Calculated properties

Eu2VI4Br2 (C2/m) was studied in DFT-PBE, where its density ρ equals 4.40 g/cm³, its E$_{compound}$ − E$_{competing}$ phases equals 32 meV per atom and its cohesive energy equals 3.28 eV/atom.
Within DFT-r2SCAN, B2 ScCo is found to have a bulk modulus B of 101 GPa.
Within DFT-r2SCAN, thorium ruthenium carbide (ThRu$_3$C) (Pm$\bar{3}$m, cubic) is found to have a volume of 14.9 Å³ per atom.
barium arsenide (Ba$_2$As) (R$\bar{3}$m, rhombohedral) was studied in r2SCAN+rVV10, where its density ρ equals 3.69 g/cm³.
Within DFT-PBEsol, Al$_2$PSb (P$\bar{4}$m2, tetragonal) is found to have a computed band gap of 0.52 eV.
Lu$_5$Ir$_2$ intermetallic (C2/c, monoclinic) was studied in DFT-r2SCAN, where its heat of formation equals -0.75 eV/atom.
barium iron aluminum hydride (BaFeAlH$_6$) (P312, trigonal) was studied in DFT-r2SCAN, where its maximum local magnetic moment equals 0.52 Bohr magnetons, its net magnetization equals 0.00 T, its abs(P(E$_F$)) equals 0.0 % and its energetic preference for ferromagnetism over the lowest-lying alternative ordering equals -7 meV per magnetic atom.
CaCdC$_2$O$_6$ (R$\bar{3}$, rhombohedral) (with the lattice vectors of CaMgC$_2$O$_6$) was studied in DFT-PBEsol, where its average nearest-neighbor distance equals 1.471 Å and its average nearest-neighbor distance at the 6-coordinate Cd site equals 2.215 Å.